We ran PBE+U on FeEu$_3$C$_3$ (P6$_3$/m) and found that its cell volume V is 276.5 Å³, its number of atoms in the cell is 14 and its volume per atom is 19.75 Å³.
We ran PBE+D3(BJ) on MoWS$_2$Te$_2$ (P$\bar{6}$m2) and found that its unit cell volume is 122.5 Å³ and its number of formula units Z is 1.
When CoPd3 (P63/mmc) is calculated with EAM (force field), the volume of the conventional unit cell (Z = 2) is 112.2 Å³.
We ran HSE12 on ordered PbGe$_{0.5}$Si$_{4.5}$ (P3m1) and found that its unit-cell volume is 274.7 Å³ and its number of atoms in the cell is 12.
When Nb$_3$Ti$_2$C$_5$ (Immm) is calculated with r2SCAN, the volume of the unit cell (Z = 2) is 216.6 Å³.
When ordered MgS$_{0.5}$Se$_{0.5}$ (I$\bar{4}$2d) is calculated with AM05, the unit-cell volume is 401.3 Å³, the number of atoms in the cell is 16 and the volume per atom is 25.08 Å³.
When Ga$_3$AlP$_3$As (R3m) is calculated with HSE06, the conventional cell volume (hexagonal axes) is 504.7 Å³ and the number of atoms in the cell is 24.
When AlIn2Ga3As6 (P31m) is calculated with LDA, the unit-cell volume is 286.3 Å³, the number of formula units Z is 1 and the volume per atom is 23.86 Å³.
We ran r2SCAN on Sc3CO2 (P63/mmc) and found that its volume of the conventional unit cell (Z = 2) is 141.8 Å³.
We ran r²SCAN+rVV10 on Mo$_2$WO$_8$ (P$\bar{3}$m1) and found that its volume of the unit cell (11 atoms) is 165.7 Å³.
When CaNa$_2$Br$_4$ (I4/mmm) is calculated with r²SCAN+rVV10, the volume of the unit cell is 403.9 Å³ and the number of formula units Z is 2.
We ran r²SCAN+rVV10 on SrSbF$_5$ (Pbcm) and found that its cell volume V is 422.5 Å³ and its number of formula units Z is 4.